Simulation summary

DFT-PBEsol gives Mn2Ga2AlIn [Cm] a conventional cell volume of 797.8 Å³ and a number of formula units Z of 8.

LAK gives cubic antiperovskite Mg3NAs a conventional cell volume of 74.04 Å³ and a number of formula units Z of 1.

DFT-r2SCAN gives LaZnIn [P63/mmc] a conventional cell volume of 156.3 Å³ and a number of atoms in the cell of 6.

PBE+D3 predicts that rock-salt cadmium(II) sulfide has a conventional cell volume of 161.1 Å³ and a number of atoms in the cell of 8.

PET-OMAD-S (machine-learned potential) predicts that Al2Ga2P2NSb [Pmm2] has a conventional cell volume of 150.5 Å³ and a number of formula units Z of 1.

DFT-r2SCAN gives LaTiS3 [Pnma] a conventional cell volume of 407.2 Å³, a number of formula units Z of 4 and a volume per atom of 20.36 Å³.

MACE-MPA-0 (machine-learned potential) predicts that Al3GaN4 [Pm-3m] has a conventional cell volume of 69.88 Å³ and a number of atoms in the cell of 8.

PET-OMAD-S (machine-learned potential) predicts that chalcopyrite copper gallium ditelluride [I-42d] has a conventional cell volume (16 atoms) of 430.8 Å³.

DFT-r2SCAN gives caesium magnesium fluoride (CsMgF3) [Pm-3m] a conventional cell volume of 73.75 Å³ and a number of atoms in the cell of 5.

PET-OMat-S (machine-learned potential) gives Mg2ZnO3 [P-3m1] a conventional cell volume of 58.99 Å³ and a number of atoms in the cell of 6.

DFT-r2SCAN gives InGaAl3N5 [R3m] a conventional cell volume (hexagonal axes, 30 atoms) of 347.8 Å³.

GFN1-xTB (tight binding) predicts that Ga4SbAs3 [R3m] has a conventional cell volume (hexagonal axes) of 607.4 Å³, a number of formula units Z of 3 and a volume per atom of 25.31 Å³.

MACE-MPA-0+D3(BJ) (machine-learned potential) gives YNbSe4 [I41/a] a conventional cell volume (Z = 4) of 595.9 Å³.

optB88-vdW gives SrCaSSe [R3m] a conventional cell volume (hexagonal axes) of 320.2 Å³ and a number of formula units Z of 3.

DFT-PBEsol predicts that Ag4CuAl5 [P-6m2] has a conventional cell volume (Z = 1) of 156.3 Å³ and a volume per atom of 15.63 Å³.

DFT (LDA) gives PuGe2 [P6/mmm] (remark: not the ground state) a conventional cell volume of 58.60 Å³ and a number of formula units Z of 1.